Computed values

With MACE-MPA-0 (machine-learned potential), we obtain for Hf₃SiO₈ in I4̄2m, tetragonal a volume of the conventional unit cell (24 atoms) of 256.9 Å³.
With DFT-PBEsol, we obtain for YSc3S8 in P1 a cell volume V (Z = 1) of 237.1 Å³.
With r²SCAN+rVV10, we obtain for Cd₁₂Na₂Se₂S₁₃ in P1, triclinic a cell volume V (Z = 1) of 716.0 Å³.
With r²SCAN+rVV10, we obtain for Au₃F₈ in P2₁/c, monoclinic a conventional cell volume (22 atoms) of 308.0 Å³.